Calculated properties

r2SCAN+U gives CaO9P2V2 [Pnma] a bulk modulus of 100 GPa. DFT-PBEsol predicts that the (20-21) surface of YbAgGe [P-62m] has a surface energy of 1.16 J/m². DFT-r2SCAN predicts that the Pd2As/6H-SiC(0001) metal-semiconductor junction has an interface energy of 0.96 J/m². DFT-PBEsol gives AlGaN5Sc3 [I4mm] (on the lattice of Sc3InAlN5) (remark: without LO-TO splitting) a highest zone-center phonon frequency of 707 cm⁻¹. DFT-r2SCAN gives Al3AsN2 [P3m1] (on the lattice of Al3N2P) a lowest optical phonon at the zone centre (negative if imaginary) of 51.78 cm⁻¹. DFT-r2SCAN predicts that CuRh2 [C2/m] has a volume of 13.2 Å³ per atom. r2SCAN+U and HSE06 gives LaO5SiTi [C2/c] a highest polar longitudinal frequency of 982 cm-1. DFT-r2SCAN predicts that an AgNi8Sc3(11-26) slab [R3m] has a surface energy of 2.06 J/m². r2SCAN+rVV10 predicts that Hf2Te [P4/nmm] has a shear modulus of 39 GPa and a Young's modulus of 92 GPa. DFT-PBEsol gives P substituting for Te (site 5 of 5) in SnGe4Te5 [Cm] (1 in 15) a lattice constant a of 7.417 Å, a lattice constant b of 4.160 Å, a lattice constant c of 17.25 Å, a mean distance from the doped site to its 6 nearest neighbours of 2.705 Å and a change in volume per atom of -2.804 %. PET-OMat-S+D3(BJ) (machine-learned potential) predicts that GeNiTi [Pnma] (-0.75% biaxial strain in the (001) plane) has an energy relative to the unstrained cell of 1.393 meV/atom and a mean in-plane stress, positive in tension of -2.167 GPa. r2SCAN+D3(BJ) gives the (100) surface of IrSbS [Pca21] (12.1 Å film) a surface electron affinity of 4.73 eV. DFT-r2SCAN gives Al3BC3 [P63cm] a gap slope with pressure of 2.5 meV/GPa, a calculated gap slope with log volume of -0.40 eV, a calculated least direct gap slope with log volume of -0.53 eV and a hydrostatic bulk modulus of 159 GPa. As measured, Al3BC3 (phase not stated) has a bulk modulus of 123 GPa (ceramic). HSE06 with spin–orbit coupling gives CdZnTe2 [P-4m2] a undoped Seebeck coefficient (a, 900 K) of -552 μV/K and a undoped Seebeck coefficient (c, 900 K) of -538 μV/K. DFT-r2SCAN predicts that CoPt [P4/nmm] (on the lattice of RuPt) has a net magnetic moment of 1.15 μB per atom. Measurements on unstrained CoPt (L1_0, P4/mmm) find a saturation moment per atom of 0.95 μB (sample only partially ordered, neutron diffraction). DFT-r2SCAN gives crystalline Ti3HfC4 on amorphous ZrO2 with 4.5 O/nm² between them (remark: a learned potential made the glass; this method failed its lab check) an effective work function of 3.436 eV. r2SCAN+rVV10 gives F-43m AlAs(110) on P21/c Ba3As14(010) a work of separation of 0.518 J/m², a shortest distance across of 2.42 Å and an interface dipole of -0.101 eV. DFT-r2SCAN gives Mg5Ni3O8 [R-3m] (spins up-up-down) a largest spin moment on one atom of 1.684 μB and an energy relative to the parallel start of 7.847 meV per Ni atom. DFT (LDA) gives HfReS2Te2 [P3m1] a calculated band gap of 0.00 eV. r2SCAN with HSE06 band edges predicts that interstitial H in Mo2O11P2 [Pnma] (in the growth that favours it most) has a formation energy with Fermi level at valence band top (charge +1) of -2.21 eV and a formation energy with Fermi level at valence band top (charge 0) of 1.05 eV. DFT-r2SCAN predicts that spinel Al5CuS8 (at 300 K) has a frequency below which heat is carried (50%) of 52 cm-1 and a frequency below which heat is carried (90%) of 194 cm-1. TPSS gives Ag2Nb [P6/mmm] a density of states within about 0.2 eV of the Fermi level of 0.299 states/eV per atom and a mean Fermi velocity of 5.408 10⁵ m/s. DFT-r2SCAN gives Co2Y [P6/mmm] a states at the Fermi level per eV per atom of its element (Y 4d) of 0.18 and a states at the Fermi level per eV per atom of its element (Co 3d) of 0.24. r2SCAN with spin–orbit coupling gives conduction electrons in H6Li2N3Rb [Cmcm] a Seebeck coefficient at 900 K (doping 1e+18 per cm³) of -546 μV/K, a Seebeck coefficient at 900 K (doping 1e+19 per cm³) of -349 μV/K and a Seebeck coefficient at 900 K (doping 1e+20 per cm³) of -166 μV/K.